Computed values

[r2SCAN] MgCdO2 (space group R-3m): total magnetic moment per atom = 0.00 Bohr magnetons per atom
[PBEsol] Ti2Sn3 (space group P4/m): total magnetic moment per atom = 0.00 Bohr magnetons per atom